Compound, Space group, Method, Total magnetic moment [μB per formula unit]
MnAgZn2, No. 123, DFT-r2SCAN, 0.00